DFT results

largely disordered Mo₃Ca/amorphous HfO₂ interface, interfacial oxygen 4.5 nm⁻² by r²SCAN (remark: a learned potential made the glass) => work function of the metal surface exposed by separating the interface 3.187 eV
largely disordered AlMg/amorphous HfSiO₄ interface, interfacial oxygen 7 nm⁻² by r²SCAN (remark: a learned potential made the glass) => work function of the metal surface exposed by separating the interface 3.402 eV